Simulation summary

We ran r²SCAN+rVV10 with HSE06 band edges on a Te vacancy in Ag₂HgGeTe₃S (Cm) (4b position, fractional coordinates 0.38, 0.27, 0.28, optimal growth conditions for forming the defect) and found that its formation energy with Fermi level at valence band top (charge -2) is 2.27 eV. When W vacancy in WMoS4 (P-6m2) (in the growth that favours it most) is calculated with r²SCAN+rVV10 with HSE06 band edges, the formation energy with Fermi level at valence band top (charge +2) is 5.06 eV, the formation energy with Fermi level at valence band top (charge +1) is 4.16 eV, the formation energy with Fermi level at valence band top (charge 0) is 4.08 eV, the formation energy with Fermi level at valence band top (charge -1) is 4.51 eV, the formation energy with Fermi level at valence band top (charge -2) is 5.53 eV and the formation energy with Fermi level at valence band top (charge -3) is 6.98 eV. When an O vacancy in YNbO₄ (C2/m) (4i site at (0.13, 0, 0.97), under the growth conditions most favorable for the defect) is calculated with r²SCAN with HSE06 band edges (remark: further charges may be stable; By its imaginary polar vibration the perfect crystal would distort at 0 K, and these numbers are for the undistorted form), the formation energy with Fermi level at valence band top (charge +2) is -4.96 eV, the formation energy with Fermi level at valence band top (charge +1) is -0.92 eV and the formation energy with Fermi level at valence band top (charge 0) is 3.15 eV. When a H interstitial defect in LaYTe₃ (Cmcm) (at the defect's most favorable μ limit) is calculated with r²SCAN+rVV10 with HSE06 band edges, the formation energy with Fermi level at valence band top (charge +1) is 1.25 eV and the formation energy with Fermi level at valence band top (charge -1) is 1.79 eV. When substitutional Te on the Bi site in Ca₂BiF (P2₁/c) (at the defect's most favorable μ limit) is calculated with r²SCAN+rVV10 with HSE06 band edges (remark: further charges may be stable), the formation energy with Fermi level at valence band top (charge +1) is -0.55 eV. We ran r²SCAN with HSE06 band edges on substitutional Mg on the Dy site in Ba₂DySbO₆ (Fm3̄m) (at the defect's most favorable μ limit) and found that its formation energy with Fermi level at valence band top (charge +2) is -0.26 eV, its formation energy with Fermi level at valence band top (charge 0) is 0.92 eV and its formation energy with Fermi level at valence band top (charge -1) is 1.76 eV. We ran r²SCAN with HSE06 band edges on a Sn vacancy in Ag₂BeSnS₄ (I4̄) (at the defect's most favorable μ limit) (remark: further charges may be stable) and found that its formation energy with Fermi level at valence band top (charge +2) is 1.16 eV, its formation energy with Fermi level at valence band top (charge +1) is 1.64 eV, its formation energy with Fermi level at valence band top (charge 0) is 2.82 eV, its formation energy with Fermi level at valence band top (charge -1) is 3.86 eV, its formation energy with Fermi level at valence band top (charge -2) is 5.22 eV and its formation energy with Fermi level at valence band top (charge -3) is 7.72 eV. We ran r²SCAN with HSE06 band edges on substitutional F on the O site in BaNiO₂ (Cmcm) (at the defect's most favorable μ limit) and found that its formation energy with Fermi level at valence band top (charge +1) is 0.45 eV, its formation energy with Fermi level at valence band top (charge 0) is 1.78 eV and its formation energy with Fermi level at valence band top (charge -1) is 3.24 eV. We ran r²SCAN with HSE06 band edges on In on S's site in AuInS (P21/c) (in the growth that favours it most) (remark: further charges may be stable) and found that its formation energy with Fermi level at valence band top (charge +3) is -0.15 eV, its formation energy with Fermi level at valence band top (charge +2) is 0.54 eV, its formation energy with Fermi level at valence band top (charge +1) is 1.34 eV, its formation energy with Fermi level at valence band top (charge 0) is 2.39 eV, its formation energy with Fermi level at valence band top (charge -1) is 3.51 eV and its formation energy with Fermi level at valence band top (charge -2) is 5.05 eV. We ran r²SCAN with HSE06 band edges on substitutional Ge on the As site in ZnAs (Pbca) (at the defect's most favorable μ limit) and found that its formation energy with Fermi level at valence band top (charge 0) is 1.11 eV and its formation energy with Fermi level at valence band top (charge -1) is 1.11 eV. We ran r²SCAN with HSE06 band edges on interstitial O in SmBO3 (P-1) (in the growth that favours it most) (remark: further charges may be stable) and found that its formation energy with Fermi level at valence band top (charge 0) is 2.69 eV, its formation energy with Fermi level at valence band top (charge -1) is 4.70 eV and its formation energy with Fermi level at valence band top (charge -2) is 7.08 eV. When Y vacancy in YSc5N6 (C2/m) (in the growth that favours it most) is calculated with r²SCAN with HSE06 band edges, the formation energy with Fermi level at valence band top (charge +3) is 5.36 eV, the formation energy with Fermi level at valence band top (charge +2) is 5.93 eV, the formation energy with Fermi level at valence band top (charge +1) is 6.75 eV and the formation energy with Fermi level at valence band top (charge -3) is 6.76 eV.